First-principles data

Ti₂GaN MAX phase
functional: PBE
unit cell volume: 104.8 Å³
number of formula units Z: 2

cubic Mo (Im-3m)
functional: revTPSS
unit cell volume: 31.07 Å³
number of atoms in the cell: 2